Calculated properties

zinc-blende SiC (biaxially strained by -1.2% in the (001) plane) was studied in DFT-PBEsol, where its average electron effective mass equals 0.29 m_e. In the lab, unstrained SiC (zincblende, F-43m) shows an electron mass of 0.31 m_e. rhombohedral Mg<sub>2</sub>AsI in #166 was studied in DFT-r2SCAN, where its average electron effective mass equals 0.47 m_e. zinc-blende CdTe in #216 was studied in revTPSS, where its average electron effective mass equals 0.07 m_e. Experiment gives it an electron mass of 0.11 m_e (zincblende, 300 K). rhombohedral ScInAlGaO<sub>6</sub> in #146 was studied in DFT (LDA), where its average electron effective mass equals 0.34 m_e. Within DFT-PBEsol, rhombohedral Bi<sub>2</sub>CoAlO<sub>6</sub> in #146 is found to have an average electron effective mass of 0.90 m_e. Within DFT-r2SCAN, rhombohedral Ba<sub>2</sub>LaTaO<sub>6</sub> in #148 is found to have an average electron effective mass of 0.93 m_e. Within DFT-PBE, rhombohedral AlBN<sub>2</sub> in #160 is found to have an average electron effective mass of 0.43 m_e. orthorhombic Li<sub>4</sub>GeS<sub>2</sub>O<sub>2</sub> in #63 was studied in vdW-DF (remark: doubtful), where its average electron effective mass equals 0.67 m_e. Within r2SCAN+D4, rhombohedral GeBr<sub>2</sub> in #166 is found to have an average electron effective mass of 0.42 m_e. delafossite LaCuO<sub>2</sub> was studied in PBE+U (remark: doubtful), where its average electron effective mass equals 0.77 m_e. orthorhombic Y<sub>3</sub>BiO<sub>4</sub>Se<sub>2</sub> in #38 (biaxially strained by -1% in the (010) plane) was studied in r2SCAN+rVV10, where its average electron effective mass equals 0.89 m_e. trigonal ZnS in #156 (uniaxial strain ε = -3.6% along [0001]) was studied in DFT-PBEsol, where its average electron effective mass equals 0.17 m_e. Experiment gives unstrained ZnS (phase not stated) an electron mass of 0.28 m_e (300 K).